First-principles data

We ran HSE06 with spin–orbit coupling on hole-type charge carriers in silver hafnium telluride Ag4HfTe4 (I-42m) and found that its S at carrier concentration 1e+18 cm⁻³ and T = 600 K is 622 μV K⁻¹, its S at carrier concentration 1e+19 cm⁻³ and T = 600 K is 425 μV K⁻¹, its S at carrier concentration 1e+20 cm⁻³ and T = 600 K is 238 μV K⁻¹ and its S at carrier concentration 1e+21 cm⁻³ and T = 600 K is 100 μV K⁻¹.
When holes in Cs2AgTaS4 (Fddd) is calculated with r2SCAN with spin–orbit coupling, the S at carrier concentration 1e+18 cm⁻³ and T = 600 K is 754 μV K⁻¹, the S at carrier concentration 1e+19 cm⁻³ and T = 600 K is 556 μV K⁻¹, the S at carrier concentration 1e+20 cm⁻³ and T = 600 K is 358 μV K⁻¹ and the S at carrier concentration 1e+21 cm⁻³ and T = 600 K is 162 μV K⁻¹.
When electrons in ZrGeTe4 (Cmc21) is calculated with HSE06 with spin–orbit coupling, the S at carrier concentration 1e+18 cm⁻³ and T = 600 K is -553 μV K⁻¹, the S at carrier concentration 1e+19 cm⁻³ and T = 600 K is -368 μV K⁻¹, the S at carrier concentration 1e+20 cm⁻³ and T = 600 K is -190 μV K⁻¹ and the S at carrier concentration 1e+21 cm⁻³ and T = 600 K is -57 μV K⁻¹.
When hole-type charge carriers in K2SiO2N2H4 (P2_1/c) is calculated with r2SCAN with spin–orbit coupling (remark: The holes are so heavy that they may hop rather than move in bands, which the calculation assumes), the S at carrier concentration 1e+18 cm⁻³ and T = 600 K is 834 μV K⁻¹, the S at carrier concentration 1e+19 cm⁻³ and T = 600 K is 636 μV K⁻¹, the S at carrier concentration 1e+20 cm⁻³ and T = 600 K is 438 μV K⁻¹ and the S at carrier concentration 1e+21 cm⁻³ and T = 600 K is 238 μV K⁻¹.
When n-type carriers in h-BN (P6_3/mmc) is calculated with HSE06 with spin–orbit coupling, the S at carrier concentration 1e+18 cm⁻³ and T = 600 K is -690 μV K⁻¹, the S at carrier concentration 1e+19 cm⁻³ and T = 600 K is -491 μV K⁻¹, the S at carrier concentration 1e+20 cm⁻³ and T = 600 K is -296 μV K⁻¹ and the S at carrier concentration 1e+21 cm⁻³ and T = 600 K is -121 μV K⁻¹.
When n-type carriers in AuCu2SbS4 (I-42m) is calculated with r2SCAN with spin–orbit coupling (remark: The undoped crystal's own electrons and holes change the coefficient by 10 μV/K or more up to 10²⁰ per cm³ at 300 K, up to 10²⁰ at 600 K and up to 10²¹ at 900 K, and the second set's often at heavier doping and lower temperature too. Those values, of which some even have their sign reversed, hang on the overlap, and on giving electrons and holes the same relaxation time. r2SCAN can close a real gap. HSE06 gives these bands a gap of 0.34 eV), the S at carrier concentration 1e+18 cm⁻³ and T = 600 K is 7 μV K⁻¹, the S at carrier concentration 1e+19 cm⁻³ and T = 600 K is 0 μV K⁻¹, the S at carrier concentration 1e+20 cm⁻³ and T = 600 K is -54 μV K⁻¹ and the S at carrier concentration 1e+21 cm⁻³ and T = 600 K is -63 μV K⁻¹.
When electrons in Sr3GeN3 (R-3) is calculated with HSE06 with spin–orbit coupling, the S at carrier concentration 1e+18 cm⁻³ and T = 600 K is -562 μV K⁻¹, the S at carrier concentration 1e+19 cm⁻³ and T = 600 K is -368 μV K⁻¹, the S at carrier concentration 1e+20 cm⁻³ and T = 600 K is -180 μV K⁻¹ and the S at carrier concentration 1e+21 cm⁻³ and T = 600 K is -49 μV K⁻¹.
We ran r2SCAN with spin–orbit coupling on n-type carriers in Ag3AsO4 (P-43n) (remark: The undoped crystal's own electrons and holes change the coefficient by 10 μV/K or more up to 10¹⁹ per cm³ at 300 K, up to 10¹⁹ at 600 K and up to 10²⁰ at 900 K, and the second set's often at heavier doping and lower temperature too. Those values hang on the gap, and on giving electrons and holes the same relaxation time. r2SCAN usually makes a gap too narrow. HSE06 gives these bands a gap of 1.23 eV) and found that its S at carrier concentration 1e+18 cm⁻³ and T = 600 K is -83 μV K⁻¹, its S at carrier concentration 1e+19 cm⁻³ and T = 600 K is -92 μV K⁻¹ and its S at carrier concentration 1e+20 cm⁻³ and T = 600 K is -81 μV K⁻¹.
When holes in Zr2RuPdSb2 (I-42d) is calculated with r2SCAN with spin–orbit coupling (remark: The undoped crystal's own electrons and holes change the coefficient by 10 μV/K or more up to 10¹⁹ per cm³ at 900 K, and the second set's often at heavier doping and lower temperature too. Those values hang on the gap, and on giving electrons and holes the same relaxation time. HSE06 gives these bands a gap of 1.14 eV), the S at carrier concentration 1e+18 cm⁻³ and T = 600 K is 728 μV K⁻¹, the S at carrier concentration 1e+19 cm⁻³ and T = 600 K is 532 μV K⁻¹, the S at carrier concentration 1e+20 cm⁻³ and T = 600 K is 341 μV K⁻¹ and the S at carrier concentration 1e+21 cm⁻³ and T = 600 K is 180 μV K⁻¹.
We ran r2SCAN with spin–orbit coupling on electrons in Na2Sb2(C2O4)F6 (C2/c) (remark: The electrons are so heavy that they may hop rather than move in bands, which the calculation assumes) and found that its S at carrier concentration 1e+18 cm⁻³ and T = 600 K is -748 μV K⁻¹, its S at carrier concentration 1e+19 cm⁻³ and T = 600 K is -549 μV K⁻¹, its S at carrier concentration 1e+20 cm⁻³ and T = 600 K is -351 μV K⁻¹ and its S at carrier concentration 1e+21 cm⁻³ and T = 600 K is -150 μV K⁻¹.
When hole-type charge carriers in calcium copper germanide CaCu2Ge2 (I4/mmm) is calculated with r2SCAN with spin–orbit coupling (remark: The undoped crystal's own electrons and holes change the coefficient by 10 μV/K or more up to 10²¹ per cm³ at 300 K, up to 10²¹ at 600 K and up to 10²¹ at 900 K, and the second set's often at heavier doping and lower temperature too. Those values hang on the overlap, and on giving electrons and holes the same relaxation time. r2SCAN can close a real gap), the S at carrier concentration 1e+18 cm⁻³ and T = 600 K is 4 μV K⁻¹, the S at carrier concentration 1e+19 cm⁻³ and T = 600 K is 4 μV K⁻¹, the S at carrier concentration 1e+20 cm⁻³ and T = 600 K is 4 μV K⁻¹ and the S at carrier concentration 1e+21 cm⁻³ and T = 600 K is 3 μV K⁻¹.
We ran r2SCAN with spin–orbit coupling on hole-type charge carriers in intermetallic LiMgAuSn (F-43m) (remark: The undoped crystal's own electrons and holes change the coefficient by 10 μV/K or more up to 10²⁰ per cm³ at 300 K, up to 10²¹ at 600 K and up to 10²¹ at 900 K, and the second set's often at heavier doping and lower temperature too. Those values, of which some even have their sign reversed, hang on the overlap, and on giving electrons and holes the same relaxation time. r2SCAN can close a real gap. HSE06 gives these bands no gap) and found that its S at carrier concentration 1e+18 cm⁻³ and T = 600 K is -1 μV K⁻¹, its S at carrier concentration 1e+19 cm⁻³ and T = 600 K is -1 μV K⁻¹, its S at carrier concentration 1e+20 cm⁻³ and T = 600 K is -1 μV K⁻¹ and its S at carrier concentration 1e+21 cm⁻³ and T = 600 K is 3 μV K⁻¹.